DFT results

We ran DFT-HSE06 on V_Te⁰ (site 3 of 3) in Sc5SbTe5 (space group P-1, no. 2) (33-atom cell) and found that its density of states within about 0.4 eV of the Fermi level is 0.376 states/eV per atom. We ran HSE06 with spin–orbit coupling on Y2Cu2O2TeSe (space group P4mm) and found that its undoped Seebeck coefficient with scattering by density of states (900 K) is -898 μV/K. When Be4B6O12Se (space group I-43m) is calculated with DFT-r2SCAN, the electrons per atom (filled shells, B 2p) is 1.1, the band centre from the valence band top (filled shells, B 2p) is -6.70 eV, the electrons per atom (filled shells, O 2p) is 4.9, the band centre from the valence band top (filled shells, O 2p) is -4.64 eV, the electrons per atom (filled shells, Se 4p) is 4.5 and the band centre from the valence band top (filled shells, Se 4p) is -0.40 eV. We ran r²SCAN with HSE06 band edges on Cd on S's site in Cd4BeS5 (space group I-4) (site 8g at 0.08 0.82 0.79, in the growth that favours it most) and found that its formation energy with Fermi level at valence band top (charge +2) is -1.21 eV. We ran r²SCAN+rVV10 on Na3CdIn3Br8 (space group R-3m, no. 166) and found that its electron mass (in the ab plane) is 0.65 m_e and its electron mass (along c) is 0.53 m_e. When Cs3CoI5 (space group Pnma, no. 62) is calculated with r²SCAN+U+rVV10, the electrons per atom (filled shells, Cs 5p) is 6.0, the band centre from the valence band top (filled shells, Cs 5p) is -7.28 eV, the electrons per atom (filled shells, Co 3d) is 7.4, the band centre from the valence band top (filled shells, Co 3d) is -3.66 eV, the electrons per atom (filled shells, I 5p) is 5.6 and the band centre from the valence band top (filled shells, I 5p) is -1.08 eV. We ran r²SCAN+rVV10 on melt-quenched amorphous Si-Ca-O (cation ratio Si:Ca = 61:39) (remark: a learned potential made the glass) and found that its density is 2.724 g/cm³, its Young's modulus is 69.479 GPa, its mean coordination of the cations is 4.827, its mean bond length is 2.004 Å and its formation energy is -3.148 eV/atom. When Ni2PTe2 (space group P63/mmc) is calculated with r²SCAN+rVV10, the colour CIELAB (L*) is 79, the colour CIELAB (a*) is 2, the colour CIELAB (b*) is 5 and the colour CIELAB (C*) is 5. We ran r²SCAN+rVV10 on AgGa4P3Se2 (space group P1, no. 1) and found that its density is 4.88 g/cm³, its energy above competing phases is 28 meV/atom and its cohesive energy is 3.62 eV/atom. We ran r²SCAN+U on CoVO4 (space group Cmcm, no. 63) and found that its electron density of states mass is 2.5 m_e, its effective density of conduction states at 300 K is 9.7e+19 per cm³, its distance to the next conduction band is 0.59 eV, its hole mass is 2.7 m_e, its hole density of states mass is 8.3 m_e and its effective density of valence states at 300 K is 6e+20 per cm³. We ran DFT-r2SCAN on BaMnSi2S6 (space group C2/c, no. 15) and found that its elastic constant (C46) is -0.5 GPa. We ran the study of a defect in HSE06 (on r²SCAN's structures) on N vacancy in wurtzite AlN (space group P63mc) and found that its defect's acceptor level by HSE06, above the valence-band top is 4.74 eV, its distance of the anion vacancy's deepest level from a band edge, by HSE06 is 1.37 eV and its defect's donor level by HSE06, below the conduction-band bottom is 1.37 eV. When Cu2CrNb2S6 (space group P-3m1) is calculated with r²SCAN+rVV10 (remark: the magnetic order is undecided), the net moment is 0.28 μB per atom. When K2NaLaBr6 (space group P2_1/c, no. 14) is calculated with DFT-HSE06, the theoretical band gap is 5.77 eV. We ran r²SCAN+rVV10 on Pb2Cu10O4(SeO3)4Cl7 (space group Cm, no. 8) and found that its energy of formation is -0.90 eV per atom. We ran DFT-r2SCAN on BaBiRuO6 (space group P312, no. 149) and found that its volume is 16.3 Å³ per atom. We ran DFT-r2SCAN on Zr2PdZn (space group I4/mmm, no. 139) and found that its quadrupole coupling size (Pd) is 18.9 MHz, its highest NQR line (Pd) is 5.67 MHz, its field gradient Vzz (Zn) is -5.08 ×10²¹ V/m², its field gradient's asymmetry (Zn) is 0.00, its quadrupole coupling size (Zn) is 15.0 MHz and its highest NQR line (Zn) is 4.50 MHz. When Al2IrO6 (space group P4_2/mnm, no. 136) is calculated with DFT-r2SCAN, the cohesive energy with spin-orbit coupling is 5.55 eV/atom. When KCoO2 (space group P4/nmm, no. 129) (at 300 K) is calculated with r²SCAN+U, the cubic forces at classical thermal displacements percent of harmonic is 19, the four phonon percent of heat carrying phonons scattering is 12 and the tunnelling percent of conductivity is 2. We ran r²SCAN+rVV10 on SrH2(100) [Pnma] on TlAgTe(100) [Pnma] and found that its work of separation is 0.552 J/m², its shortest distance across is 1.79 Å and its interface dipole is -0.148 eV. When Sc3Cu2Al4 (space group C2/m, no. 12) is calculated with DFT-r2SCAN, the theoretical band gap is 0.00 eV. We ran r²SCAN with HSE06 band edges on Li_Sn in tin(II) oxysulfate (space group P-42_1c, no. 114) (site 8e at 0.02 0.29 0.76, in the growth that favours it most) and found that its formation energy with Fermi level in mid gap is -0.66 eV. We ran r²SCAN+rVV10 on K3AlSe3 (space group P2_1/c, no. 14) and found that its elastic constant (C46) is -2.9 GPa. When a WSe2/MoxW1−xS2 (x = 0.75) heterobilayer is calculated with HSE06 with r²SCAN's spin-orbit shift, the theoretical lower sheet's gap is 2.06 eV and the theoretical upper sheet's gap is 1.72 eV.